{"formula": "Y6C3Se2S", "sg": "C2/m", "xc": "vdW-DF3-opt1", "heat of formation [eV per atom]": -1.37}
{"formula": "trigonal ZrCs2Br6", "sg": "P-3m1", "xc": "LDA", "heat of formation [eV per atom]": -2.17, "measured": "ZrCs2Br6 (Fm-3m): formation enthalpy = -1665 kJ/mol, or -1.917 eV/atom (298 K)"}
{"formula": "monoclinic MoFe4Sr5O15", "sg": "C2/m", "xc": "r²SCAN + spin-orbit coupling", "spin contribution to the magnetization [T]": 0.31}
{"formula": "tetragonal PtAuScMg", "sg": "P4mm", "xc": "rSCAN", "volume per atom [Å³/atom]": 17.7}